DFT results

We ran DFT (r2SCAN) on Ba4Nb2O9 (P63/m) and found that its mean on site force constant (Ba) is 99 N/m, its mean on site force constant (Nb) is 531 N/m and its mean on site force constant (O) is 167 N/m.
When Hg1 Mg2 S3 (Fdd2, orthorhombic) is calculated with DFT (r2SCAN), the calculated least direct gap is 2.20 eV and the calculated band gap with spin-orbit coupling is 2.19 eV.
We ran r2SCAN+D3(BJ) on calcium indium oxide (Fd-3m, cubic) (remark: doubtful: it includes the strain energy of another functional's geometry) and found that its energy of formation is -2.31 eV/atom.
When hole carriers in orthorhombic lead dichloride is calculated with r2SCAN with spin–orbit coupling, the Seebeck coefficient at 300 K (doping 1e+18 per cm³) is 694 μV/K, the Seebeck coefficient at 300 K (doping 1e+19 per cm³) is 496 μV/K, the Seebeck coefficient at 300 K (doping 1e+20 per cm³) is 300 μV/K and the Seebeck coefficient at 300 K (doping 1e+21 per cm³) is 127 μV/K.
When ordered Hg0.5Zn0.5S (Pmn21, orthorhombic) is calculated with DFT (r2SCAN) (remark: without LO-TO splitting), the top optical phonon is 319 cm-1.
We ran r2SCAN and HSE06 on europium aluminium borate (C2, monoclinic) and found that its static permittivity is 11.1.
When Co2 Fe3 O24 P6 Te1 (P1, triclinic) is calculated with r2SCAN+U, the elastic constant (C44) is 52.7 GPa, the elastic constant (C55) is 50.2 GPa, the elastic constant (C66) is 53.6 GPa, the elastic constant (C14) is -1.0 GPa, the elastic constant (C15) is -7.7 GPa and the elastic constant (C16) is -10.2 GPa.
We ran DFT (r2SCAN) on Mg8Pt2Sn (C2/m) (remark: metallic, and in good metals electrons carry most of the heat) and found that its bulk over shear modulus is 2.16, its longitudinal sound speed is 4.18 km/s, its transverse sound speed is 2.23 km/s, its mean sound speed is 2.49 km/s, its Debye temperature is 274 K and its minimum lattice thermal conductivity is 0.65 W/(m K).
When As4 Ca1 La1 Y2 (P2/m, monoclinic) is calculated with r2SCAN+rVV10, the reflectance (450 nm) is 29 %, the reflectance (550 nm) is 27 %, the reflectance (633 nm) is 28 % and the reflectance (650 nm) is 29 %.
We ran HSE06 with spin–orbit coupling on electrons as charge carriers in dimagnesium tricarbide (Pnnm, orthorhombic) and found that its highest power factor over relaxation time (300 K) is 7.3 ×10¹⁰ W/(m K² s), its highest power factor over relaxation time (600 K) is 20 ×10¹⁰ W/(m K² s) and its highest power factor over relaxation time (900 K) is 37 ×10¹⁰ W/(m K² s).
We ran r2SCAN+rVV10 on CrMnAsF (R-3m) and found that its largest atomic moment is 4.01 μB, its magnetisation is 0.00 T, its size of the spin polarisation at Fermi level is 0.00 % and its lead of parallel spins over the best other order is -116 meV per magnetic atom.
When C-type vanadium(III) metaphosphate is calculated with r2SCAN+U, the Curie temperature is 3.3 K, the mean field temperature is 5.9 K, the Curie Weiss temperature is 5.5 K, the magnon bandwidth is 3.2 meV, the spin wave stiffness is 4.4 meV Å² and the exchange stiffness is 0.02 pJ/m.
We ran DFT (r2SCAN) on a (101) slab of B2 Nb2 Ru1 (P4/mnc, tetragonal) and found that its surface energy is 2.72 J/m2.
When Al(001)/Si(001) interface with Se on the Si site (1.69 × 10¹⁴ atoms per square centimeter) is calculated with hybrid DFT (HSE06) (remark: the contact is strongly strained; an idealized interface; the same calculation in r2SCAN failed its lab check), the energy relative to the main interface site (in place of Si, in the interior of Si) is 2.60 eV, the energy relative to the main interface site (in place of Si, in the third atomic layer of Si) is 1.71 eV and the energy relative to the main interface site (in place of Si, in the first atomic layer of Si) is 0.00 eV.
When S substituting for Cl (12-fold site) in Ba2SrCl6 (P-62m) (1 in 36) is calculated with PET-OMat-S (machine-learned potential), the substitution energy is 2.88 eV.
When Li1 O5 Pb1 Pu1 (C2/c, monoclinic) is calculated with r2SCAN+U, the sizes of spin moments (with spin-orbit coupling, Pu) is 1.02 μB.
We ran DFT (r2SCAN) on Cu2 P2 Y1 (P-3m1, trigonal) and found that its volume is 16.8 Å³/atom.
When fcc Pt(111) on top of trigonal Sc2C(10-10), fit 3 is calculated with r2SCAN+rVV10, the work of separation is 4.21 J/m², the shortest distance across is 2.13 Å and the contact potential is 2.87 eV.
When CaGe2O5 (P-1) is calculated with DFT (r2SCAN), the mean on site force constant (Ca) is 134 N/m, the mean on site force constant (Ge) is 502 N/m and the mean on site force constant (O) is 266 N/m.
We ran the study of a defect (r2SCAN, against HSE06's band edges, with one trapped carrier's self-interaction removed) on Ga on Si's site in Bi12SiO20 (I23) and found that its defect's formation energy in mid-gap, under the growth that favours it is -0.17 eV.
We ran DFT (r2SCAN) on Mg3 Pt1 Y3 Zn2 (P-62m, hexagonal) and found that its field gradient Vzz (Y) is -2.54 ×10²¹ V/m², its field gradient Vzz (Mg) is 0.65 ×10²¹ V/m², its field gradient's asymmetry (Mg) is 0.05, its quadrupole coupling size (Mg) is 3.13 MHz and its highest NQR line (Mg) is 0.938 MHz.
When Bi2 I1 La1 O4 (P4/mmm, tetragonal) is calculated with DFT (r2SCAN), the electron Frohlich coupling is 1.36, the electron polaron binding is 53 meV, the electron polaron mass is 0.31 m_e and the mean longitudinal polar phonon is 39 meV.
We ran hybrid DFT (HSE06) on Mo1 N2 Zr1 (Pnma, orthorhombic) and found that its energy of formation is -1.19 eV/atom.
We ran r2SCAN+rVV10 with HSE06 band edges on an O vacancy defect (v_{O}) in Ba4 Bi2 O1 (I4mm, tetragonal) (in the growth regime where the defect forms most readily) (remark: further charges may be stable) and found that its formation energy with Fermi level at valence band top (charge +2) is -0.94 eV and its formation energy with Fermi level at valence band top (charge +1) is -0.91 eV.